## Br5 Cl1 Cs2 Nb1 (I4mm)
r²SCAN+rVV10 results
hole effective mass in the ab plane: 17 m₀
hole eff. mass (c direction): 25 m₀